DFT results

ordered Hf0.5Ti0.5Au (P4mm) ((001)-plane biaxial strain: -2.25%) was studied in PBEsol, where its lowest optical phonon at the zone centre (negative if imaginary) equals 104.7 cm⁻¹. Within PBEsol, Ag4AuSn (C2) (-1.2% strain applied along the [001] axis) is found to have a lowest optical phonon at the zone centre (negative if imaginary) of 65.21 cm⁻¹. ordered Na2CuP0.5Sb0.5 (Amm2) was studied in PET-OMat-S (machine-learned potential), where its lowest optical phonon at the zone centre (negative if imaginary) equals 77.87 cm⁻¹. H2Hg2O3 (P-3m1) was studied in rVV10, where its lowest optical phonon at the zone centre (negative if imaginary) equals -159.5 cm⁻¹. Within r2SCAN, TiRu3 (Pm-3m) (constrained to the TiCo3 lattice) is found to have a lowest optical phonon at the zone centre (negative if imaginary) of 219.8 cm⁻¹. LaYTa2O8 (C2) was studied in PBE0-1/3, where its lowest optical phonon at the zone centre (negative if imaginary) equals 111.7 cm⁻¹. Within LDA, α-lead monoxide ((110)-plane biaxial strain: -1.5%) is found to have a lowest optical phonon at the zone centre (negative if imaginary) of 86.81 cm⁻¹. Eu2FeH6 (Fm-3m) (+0.5% biaxial strain in the (001) plane) was studied in MACE-MPA-0 (machine-learned potential), where its lowest optical phonon at the zone centre (negative if imaginary) equals 113.3 cm⁻¹.